Simulation summary

Calculations on the Ba2Ag4In3Sn (100) surface (space group P-4m2) (outermost layer BaAg2InSn, subsurface BaAg2In2) with r2SCAN yield a work function Φ of 3.52 eV. Calculations on rhombohedral PrNiO3 with r2SCAN+U yield an interband ε_2 at 3 eV of 2.5 and an interband ε_2 at 5 eV of 1.1. With r2SCAN+SOC, we obtain for C7H5FeNO5 (space group P21/c) a magnetocrystalline anisotropy K of 0.33 MJ/m³, a magnetic anisotropy energy (MAE) of 0.37 meV per magnetic atom, an anisotropy field of 3.2 T, a κ (magnetic hardness) of 2.50, a BH_max limit of 13 kJ/m³ and a total spin magnetisation (μ₀M_spin) of 0.26 T. With r2SCAN+rVV10, we obtain for Sb(0001) on Sc2Si2O7(110) (thortveitite structure) (remark: this method failed a lab check: a work of adhesion's change between two substrates) an ideal work of separation (W_sep) of 0.34 J m-2, a W_adh (upper limit 2 × metal surface energy) of 0.34 J m-2 and a contact angle of 83 deg. Calculations on Sr2ZnAsP (space group Cmc21) with HSE06 yield an electronic contribution to the dielectric constant of 8.31, a refractive index (RI) of 2.88, an optical birefringence of 0.087, a reflectance in the transparent region below the gap of 0.235 and an α_e of 21.9 Å³ per formula unit. Calculations on the (10-10) surface of Zr6CO (space group R32) (ending in Zr6CO over Zr6CO) with r2SCAN yield a vertical relaxation of surface oxygen (negative towards the centre of the slab) of -0.19 Å and a vertical relaxation of surface carbon (negative towards the centre of the slab) of -0.31 Å. With r2SCAN+rVV10, we obtain for YPuI6 (space group C2) a cell volume per atom of 43.7 A^3/atom. Calculations on Al on In's site in amorphous In2O3 (mean over sites) with HSE06 (remark: this method failed its lab check; a learned potential made the glass) yield a donor level (+/0) above E_v of 0.58 eV and a donor level (+/0) below E_c of 1.54 eV. Calculations on ZrI2Br (space group Ama2) with HSE06 yield a theoretical bandgap of 0.60 eV. Calculations on Ba2Ca6ZnAg3 (space group I4mm) with PBEsol yield a K_0 of 24 GPa. Calculations on TaMo3 (space group P4/nmm) with EAM (force field) yield a cell volume per atom of 16.1 A^3/atom. Calculations on Nb2VGa3F18 (space group P-1) with r2SCAN (remark: doubtful: it includes the strain energy of another functional's geometry) yield a formation energy from the elements of -2.85 eV/atom. With r2SCAN+rVV10, we obtain for In3Te2Se (space group I4/mmm) an ω_p of 6.13 eV, a v_F,rms of 9.60 ×10⁵ m/s, a ρλ of 12.9 ×10⁻¹⁶ Ω m², a lowest free-carrier plasma energy of 5.92 eV, a maximum Drude plasma frequency of 6.23 eV and a ρ_0λ along the best axis of 12.6 ×10⁻¹⁶ Ω m². Calculations on Ba6As2O (space group P21/c) with r2SCAN+rVV10 yield a principal EFG component V_zz at the As site of 4.56 ×10²¹ V/m², an EFG asymmetry parameter η at the As site of 0.99, an unsigned quadrupole coupling constant (QCC) of As of 34.3 MHz, a highest ν_NQR(As) of 19.8 MHz, a principal EFG component V_zz at the O site of 1.18 ×10²¹ V/m² and an EFG asymmetry parameter η at the O site of 0.61. With r2SCAN+SOC, we obtain for ScGeSe3 (space group Cmc21) (remark: The undoped crystal's own electrons and holes change the coefficient by 10 μV/K or more up to 10²¹ per cm³ at 300 K, up to 10²¹ at 600 K and up to 10²¹ at 900 K, and the second set's often at heavier doping and lower temperature too. Those values, of which some even have their sign reversed, hang on the overlap, and on giving electrons and holes the same relaxation time. r2SCAN can close a real gap. HSE06 gives these bands no gap) an intrinsic Seebeck coefficient along the a axis at room temperature of 2 μV K⁻¹, an intrinsic Seebeck coefficient along the a axis at 600 K of 3 μV K⁻¹, an intrinsic Seebeck coefficient along the a axis at 900 K of 4 μV K⁻¹, an undoped b-axis Seebeck coefficient at room temperature of 0 μV K⁻¹, an undoped b-axis Seebeck coefficient at 600 K of 14 μV K⁻¹ and an undoped b-axis Seebeck coefficient at 900 K of 25 μV K⁻¹. Calculations on a neutral Ga vacancy in GaAlN2 (space group I-42d) (Ga-rich) with r2SCAN yield a formation energy E_f of 7.43 eV. Calculations on barium-site thulium in orthorhombic barium metagermanate (at the chemical potential limit most favorable to the defect) with r2SCAN with HSE06 band edges yield a formation energy (charge +1, Fermi level at VBM) of -2.14 eV and a formation energy (charge -1, Fermi level at VBM) of 6.00 eV. With r2SCAN, we obtain for LaAuSn2 (space group P21/m) a 5s orbital population per Sn atom (occupied states) of 1.4, a barycentre of the filled part of the Sn 5s band referenced to the Fermi energy of -7.77 eV, a 5p orbital population per Sn atom (occupied states) of 2.8 and a barycentre of the filled part of the Sn 5p band referenced to the Fermi energy of -3.16 eV. With r2SCAN, we obtain for O vacancy in wurtzite BeO (space group P63mc) a double donor level (2+/+) above E_v of 3.12 eV, a donor level (+/0) above E_v of 3.34 eV and a transition level (0/2−) above E_v of 7.66 eV. With HSE06, we obtain for Mg4Au3Cu (space group R-3m) a DOS within ~0.4 eV of E_F of 0.244 states/eV per atom. With r2SCAN+rVV10, we obtain for Bi2Se2S (space group R3m) a theoretical min. direct gap (incl. SOC) of 0.22 eV. Calculations on K2TaSbO6 (space group P4/mmm) with G0W0 with spin-orbit coupling yield a theoretical bandgap of 2.80 eV. With r2SCAN+U, we obtain for CrTcO4Cl (space group P-1) an E_above_hull of 78 meV per atom and a theoretical density of 3.84 g/cc. With r2SCAN, we obtain for Cr2Si (space group C2/m) a theoretical density of 6.15 g/cc, an E_hull (compound itself excluded from the hull) of 63 meV per atom, a cohesive energy E_c of 4.02 eV/atom and a density of states at the Fermi level of 0.62 per eV per atom.